DFT results

formula; space group; theory; F_vib(50 K) [meV per atom]; F_vib(100 K) [meV per atom]; F_vib(200 K) [meV per atom]; F_vib(298 K) [meV per atom]; F_vib(600 K) [meV per atom]; F_vib(1000 K) [meV per atom]
orthorhombic ordered Hg0.25Cd0.75S; Pmn21; r²SCAN+rVV10; 30; 23; -1; -36; -185; -442
monoclinic ordered CuGaSe0.5S1.5; C2; r²SCAN; 37; 33; 16; -11; -137; -362
orthorhombic NiZr3O; Cmcm; r²SCAN; 38; 35; 20; -6; -127; -345
orthorhombic NbTlB2O6; Pna21; r²SCAN; 93; 90; 78; 59; -29; -196
triclinic Nb4MnO12; P1; r²SCAN+U; 72; 71; 63; 48; -33; -194
rhombohedral Cr3Cu2GeS8; R-3m; r²SCAN; 44; 42; 30; 8; -100; -301
monoclinic WGdO4Cl; C2/m; r²SCAN; 60; 57; 42; 19; -89; -288
B2 rubidium chloride; -; r²SCAN+rVV10; 17; 10; -19; -60; -231; -518
Ca3Al3NbSi2O14; P321; r²SCAN; 82; 81; 74; 60; -16; -168
G-lanthanum pyrosilicate; P21/c; r²SCAN; 79; 78; 68; 51; -33; -197
cubic C4A3 (Ca4Al6O13); I-43m; r²SCAN; 80; 79; 71; 57; -20; -174
pyrite-type ruthenium disulphide; Pa-3; r²SCAN; 57; 56; 49; 33; -54; -225
tetragonal thallium indium telluride; -; r²SCAN+rVV10; 12; 1; -36; -85; -281; -602
orthorhombic CuMgP; Pnma; r²SCAN; 38; 35; 20; -6; -125; -343
orthorhombic BeCdS2; Pmc21; r²SCAN; 50; 47; 34; 12; -96; -296
Hg3(AsO4)Br; P213; r²SCAN; 46; 40; 18; -14; -149; -385
Zn4B6O13; I-43m; r²SCAN; 110; 109; 104; 95; 38; -86
monoclinic NiBF5; C2/c; r²SCAN+U; 76; 74; 63; 45; -46; -218
orthopyroxene magnesium metagermanate; -; r²SCAN; 77; 77; 70; 57; -18; -171
monoclinic Sr2SnO8H8; P21/c; r²SCAN; 164; 162; 155; 142; 73; -63
rhombohedral CaGeF; R-3m; r²SCAN; 36; 34; 18; -7; -128; -347
CuAu-ordered In0.5Ga0.5Sb; P-4m2; r²SCAN+rVV10; 23; 17; -9; -46; -204; -472
monoclinic Cu2LaF6; C2/m; r²SCAN; 38; 34; 17; -10; -135; -360